## RhMo4Ta5 (P4/mmm)
r2SCAN meta-GGA results
remark: metallic, and in good metals electrons carry most of the heat
ratio of bulk modulus to shear modulus: 2.99
vl: 5.02 km/s
transverse sound velocity: 2.41 km/s
mean acoustic wave velocity: 2.71 km/s
Debye temperature: 317 K
minimum lattice thermal conductivity: 0.84 W/(m·K)

## C9H8N3O5SV (P21/m)
r2SCAN+rVV10 results
splitting of the top two valence bands: 0.10 eV

## glassy WIrFe (atomic ratio W:Ir:Fe = 58:37:5)
r2SCAN meta-GGA results
remark: a learned potential made the glass; some cells are partly ordered; this method failed its lab check
lattice component of the thermal conductivity at 300 K: 0.60 W/(m·K)

## Pb2Pd3Se2 (R-3m), (01-12) slab, outermost layer a half layer of PdPb2, subsurface Se
r2SCAN meta-GGA results
Δz of surface Pd (positive away from the slab center): -0.30 angstrom
Δz of surface Pb (positive away from the slab center): -0.36 angstrom

## skutterudite Fe4EuP12
r2SCAN meta-GGA results
Eu-site Vzz: 0.00 ×10²¹ V/m²
Fe-site Vzz: 4.01 ×10²¹ V/m²
EFG asymmetry (Fe): 0.00
P-site Vzz: -5.56 ×10²¹ V/m²
EFG asymmetry (P): 0.68

## PdHf (Cmcm)
r2SCAN meta-GGA results
Hf-site Vzz: 4.01 ×10²¹ V/m²
EFG asymmetry (Hf): 0.55
Hf quadrupolar coupling magnitude: 327 MHz
highest Hf NQR frequency: 67.8 MHz
Pd-site Vzz: 10.5 ×10²¹ V/m²
EFG asymmetry (Pd): 0.28

## Nb4Ba3Te26.6O66.3 glass
r2SCAN meta-GGA results
remark: a learned potential made the glass
low-frequency dielectric constant: 22.573

## MgBa4Te5 (R-3m)
PET-OMat-S (machine-learned potential) results
G_VRH: 13.55 GPa
Hill Young's modulus EH: 35.39 GPa
stiffness matrix element C11: 42.70 GPa
stiffness matrix element C12: 24.45 GPa
stiffness matrix element C13: 22.56 GPa
stiffness matrix element C33: 49.46 GPa